{"compound": "Bi1 Co4 In4 Sb3", "space_group": "P-43m, #215", "system": "-1% uniaxial strain along [110]", "method": "PBEsol", "lowest zone-centre optic mode frequency (negative when imaginary) [1/cm]": 59.95}
{"compound": "Au1 Ni5 Se8", "space_group": "F-43m, #216", "system": "neutral Se vacancy (VSe) (next to 1 Au and 3 Ni), 28-atom cell", "method": "HSE06", "density of electronic states g(E) within roughly 0.4 eV on either side of the Fermi level [states/eV per atom]": 0.402}
{"compound": "Cd1 Pb3 S4", "space_group": "P-43m, #215", "method": "LDA", "ΔHf [eV/atom]": -0.37}
{"compound": "NH₄Sm(C₂O₄)(SO₄)·H₂O", "space_group": "P2₁/c, #14", "method": "HSE06", "remark": "4f levels left out", "computed bandgap energy [eV]": 5.24}
{"compound": "Br1 O4 P3", "space_group": "P4/mmm, #123", "method": "M06", "computed bandgap energy [eV]": 1.07}
{"compound": "L10 NiPd", "method": "r²SCAN", "volume [Å^3/atom]": 12.9}
{"compound": "Cr1 Nb1 O6 Sr2", "space_group": "C2/m, #12", "method": "CAM-B3LYP", "remark": "not the ground state", "lowest zone-centre optic mode frequency (negative when imaginary) [1/cm]": 29.01}
{"compound": "Cu1 Ge1 P1 Se1", "space_group": "R3m, #160", "method": "PET-OMAD-S (machine-learned potential)", "remark": "metallic, and in good metals electrons carry most of the heat; the lattice part leaves out scattering by electrons, so may be too high", "lattice thermal conductivity (κxx + κyy + κzz)/3 at 300 K [W/m·K]": 13.13, "κL (⊥ c, 300 K) [W/m·K]": 13.59, "lattice thermal conductivity κL along c at 300 K [W/m·K]": 12.23, "average lattice thermal conductivity of the isotopically pure crystal at 300 K [W/m·K]": 13.59}